Within r²SCAN+rVV10, CsZn2InCl6 (C2/c, monoclinic) is found to have an average QTAIM charge of Cs of 0.87 e, an average QTAIM charge of Zn of 1.18 e, an average QTAIM charge of In of 0.79 e and an average QTAIM charge of Cl of -0.67 e.
Within DFT (r2SCAN), NiAl12 (Im-3, cubic) is found to have an average QTAIM charge of Ni of -1.99 e and an average QTAIM charge of Al of 0.17 e.
C25H35NO4 (P1) was studied in r²SCAN+rVV10, where its average QTAIM charge of C equals 0.18 e, its average QTAIM charge of H equals 0.04 e, its average QTAIM charge of O equals -1.16 e and its average QTAIM charge of N equals -1.28 e.
K4U3ZrS8 (R-3m, rhombohedral) was studied in r²SCAN+rVV10, where its average QTAIM charge of K equals 0.79 e, its average QTAIM charge of U equals 1.90 e, its average QTAIM charge of Zr equals 1.95 e and its average QTAIM charge of S equals -1.35 e.
Within r²SCAN+rVV10, KLuAgTe3 (P21/m, monoclinic) is found to have an average QTAIM charge of K of 0.81 e, an average QTAIM charge of Ag of 0.06 e, an average QTAIM charge of Lu of 1.78 e and an average QTAIM charge of Te of -0.88 e.
Within DFT (r2SCAN), Ni3Sb2S2 (I213, cubic) is found to have an average QTAIM charge of Ni of 0.17 e, an average QTAIM charge of Sb of 0.40 e and an average QTAIM charge of S of -0.65 e.
Mg6AgAu3 (P21/m, monoclinic) was studied in DFT (r2SCAN), where its average QTAIM charge of Mg equals 1.53 e, its average QTAIM charge of Ag equals -2.03 e and its average QTAIM charge of Au equals -2.38 e.
YZn2Al3 (C2/m, monoclinic) was studied in DFT (r2SCAN), where its average QTAIM charge of Y equals 1.52 e, its average QTAIM charge of Zn equals -1.00 e and its average QTAIM charge of Al equals 0.16 e.
Mg8RhIr2 (Immm, orthorhombic) was studied in DFT (r2SCAN), where its average QTAIM charge of Mg equals 1.50 e, its average QTAIM charge of Rh equals -3.95 e and its average QTAIM charge of Ir equals -4.01 e.
Within r²SCAN+rVV10, Ba2Ag2AsP (P-6m2) is found to have an average QTAIM charge of Ba of 1.34 e, an average QTAIM charge of Ag of -0.17 e, an average QTAIM charge of As of -1.11 e and an average QTAIM charge of P of -1.21 e.
Within DFT (r2SCAN), Ca3Pd2Al9 (Immm) is found to have an average QTAIM charge of Ca of 1.32 e, an average QTAIM charge of Pd of -2.04 e and an average QTAIM charge of Al of 0.01 e.
Within DFT (r2SCAN), Rb4K2Be2O5 (C2/m, monoclinic) is found to have an average QTAIM charge of Rb of 0.80 e, an average QTAIM charge of K of 0.80 e, an average QTAIM charge of Be of 1.73 e and an average QTAIM charge of O of -1.65 e.